Simulation summary

C₅H₅NTe₃ (P1̄, triclinic) (pressure: 1.5 GPa) was studied in HSE06+D3(BJ), where its calculated bandgap energy equals 0.65 eV. Within HSE06, Rb₂Li₃Br₅ (C2/m, monoclinic) is found to have a calculated bandgap energy of 5.71 eV. CuInGaO₄ (R3m, rhombohedral) was studied in r2SCAN, where its calculated bandgap energy equals 0.00 eV. Within HSE06, AuAgC₄P₄ (P2/c, monoclinic) is found to have a calculated bandgap energy of 1.86 eV. Within HSE06, AgTcBr₅ (C2/c, monoclinic) is found to have a calculated bandgap energy of 1.48 eV. TiTa2V2B6 (Cmmm) was studied in r2SCAN, where its calculated bandgap energy equals 0.00 eV. Within r2SCAN, RuOsP₄ (P2/m, monoclinic) is found to have a calculated bandgap energy of 0.74 eV. Cu₂In₂TeSeS₂ (P1, triclinic) was studied in HSE06, where its calculated bandgap energy equals 0.46 eV. Ga₂Al₃O₈ (C2/m, monoclinic) (-1% uniaxial strain parallel to [100]) was studied in SG4, where its calculated bandgap energy equals 0.00 eV. IrCo₆Ni₅ (Cmmm, orthorhombic) (+3% uniaxial strain parallel to [001]) was studied in PBEsol+DMFT, where its calculated bandgap energy equals 0.00 eV. As measured, unstrained In2O3 (Ia-3) has a band gap of 2.8 eV (indirect). In₂O₃ (Cmc2₁, orthorhombic) ((001) in-plane biaxial strain of +1.5%) was studied in HSEsol, where its calculated bandgap energy equals 2.55 eV. Within evGW0@r2SCAN, MgCu₂GeSe₄ (I4̄2m, tetragonal) (+3% uniaxial strain parallel to [001]) is found to have a calculated bandgap energy of 0.83 eV.